YIn3Cl6 (space group R-3) | r2SCAN+rVV10 | magnetic moment 0.00 μB per formula unit
NaAlS2 (space group C2/c) | r2SCAN+rVV10 | magnetic moment per formula unit 0.00 μB